Q: What does DFT-r2SCAN give for Sr3N2 (space group Ia-3)?
A: The N 2p PDOS per atom integrated over occupied states is 4.8 and the VBM-referenced center of mass of the occupied N 2p partial DOS is -0.61 eV.

Task: estimate the DFT-r2SCAN result for K4Bi2O5 (space group P-1, triclinic).
Answer: O 2p PDOS per atom integrated over occupied states 5.1 and VBM-referenced center of mass of the occupied O 2p partial DOS -1.38 eV

Task: estimate the DFT-r2SCAN result for YPd2Ga2 (space group I4/mmm, tetragonal).
Answer: Y 4d PDOS per atom integrated over occupied states 1.9, band center ε_4d − EF of occupied Y states -2.41 eV, Pd 4d PDOS per atom integrated over occupied states 9.2, band center ε_4d − EF of occupied Pd states -3.52 eV, Ga 4s PDOS per atom integrated over occupied states 1.1 and band center ε_4s − EF of occupied Ga states -7.08 eV

Q: What does DFT-r2SCAN give for Pd5AuAl (space group P4/mmm, tetragonal)?
A: The Pd 4d PDOS per atom integrated over occupied states is 9.4, the band center ε_4d − EF of occupied Pd states is -2.40 eV, the Au 5d PDOS per atom integrated over occupied states is 9.7, the band center ε_5d − EF of occupied Au states is -4.07 eV, the Al 3p PDOS per atom integrated over occupied states is 1.8 and the band center ε_3p − EF of occupied Al states is -3.52 eV.

Task: estimate the DFT-r2SCAN result for BaIrIn6 (space group P4/mmm, tetragonal).
Answer: In 5p PDOS per atom integrated over occupied states 2.1 and band center ε_5p − EF of occupied In states -3.03 eV

Q: What does DFT-r2SCAN give for CaY2S3 (space group P-3m1, trigonal)?
A: The Y 4d PDOS per atom integrated over occupied states is 2.2, the S 3p PDOS per atom integrated over occupied states is 4.9 and the band center ε_3p − EF of occupied S states is -5.27 eV.

Q: What does r²SCAN+U give for BiCrTeO6 (space group P-31c, trigonal)?
A: The Bi 6s PDOS per atom integrated over occupied states is 1.9, the VBM-referenced center of mass of the occupied Bi 6s partial DOS is -8.50 eV, the Bi 6p PDOS per atom integrated over occupied states is 1.2, the VBM-referenced center of mass of the occupied Bi 6p partial DOS is -4.63 eV, the Cr 3d PDOS per atom integrated over occupied states is 4.1 and the VBM-referenced center of mass of the occupied Cr 3d partial DOS is -2.04 eV.

Task: estimate the DFT-r2SCAN result for Ti4C2SbS (space group P-6m2, hexagonal).
Answer: Ti 3d PDOS per atom integrated over occupied states 2.9, band center ε_3d − EF of occupied Ti states -2.91 eV, C 2p PDOS per atom integrated over occupied states 3.4, band center ε_2p − EF of occupied C states -3.67 eV, Sb 5s PDOS per atom integrated over occupied states 1.6 and band center ε_5s − EF of occupied Sb states -10.18 eV

Q: What does r²SCAN+U give for CoAuF5 (space group C2/c, monoclinic)?
A: The Co 3d PDOS per atom integrated over occupied states is 7.1, the VBM-referenced center of mass of the occupied Co 3d partial DOS is -2.34 eV, the Au 5d PDOS per atom integrated over occupied states is 8.7, the VBM-referenced center of mass of the occupied Au 5d partial DOS is -3.92 eV, the F 2p PDOS per atom integrated over occupied states is 5.6 and the VBM-referenced center of mass of the occupied F 2p partial DOS is -4.15 eV.

Q: What does r²SCAN+rVV10 give for Cs3Te22 (space group I4/m)?
A: The Cs 5p PDOS per atom integrated over occupied states is 6.0, the band center ε_5p − EF of occupied Cs states is -8.45 eV, the Te 5s PDOS per atom integrated over occupied states is 1.9, the band center ε_5s − EF of occupied Te states is -10.96 eV, the Te 5p PDOS per atom integrated over occupied states is 4.1 and the band center ε_5p − EF of occupied Te states is -2.53 eV.

Q: What does DFT-r2SCAN give for TaWMo (space group Fmm2, orthorhombic)?
A: The Ta 5d PDOS per atom integrated over occupied states is 4.0, the band center ε_5d − EF of occupied Ta states is -2.14 eV, the W 5d PDOS per atom integrated over occupied states is 4.9, the band center ε_5d − EF of occupied W states is -2.60 eV, the Mo 4d PDOS per atom integrated over occupied states is 5.2 and the band center ε_4d − EF of occupied Mo states is -2.49 eV.

Q: What does DFT-r2SCAN give for Sc2MnFeGe2C (space group Cm, monoclinic)?
A: The Ge 4s PDOS per atom integrated over occupied states is 1.4, the band center ε_4s − EF of occupied Ge states is -9.26 eV, the Ge 4p PDOS per atom integrated over occupied states is 3.2, the band center ε_4p − EF of occupied Ge states is -3.34 eV, the C 2p PDOS per atom integrated over occupied states is 3.5 and the band center ε_2p − EF of occupied C states is -3.62 eV.